At the PBEsol level, cubic Ir7Mg4As6 (Im-3m, #229) shows a mean linear thermal expansion at 300 K in the full quasi-harmonic approximation by PBEsol of 11.1 10⁻⁶/K and a share of the other modes' expansion at 300 K that stiffening modes cancel, by PBEsol of 0.0 %.